Simulation summary

Calculations on Ra2FePaO6 in Fm-3m with HSE06 yield a calculated energy gap of 3.51 eV. With rev-vdW-DF2, we obtain for KRbGeAs2 in Ima2 a calculated energy gap of 0.75 eV. With r2SCAN, we obtain for orthorhombic La-Pd-Au compound La2PdAu3 in Pmm2 a calculated energy gap of 0.00 eV. Calculations on orthorhombic magnesium palladium arsenide Mg6Pd5As in Immm with r2SCAN yield a calculated energy gap of 0.00 eV.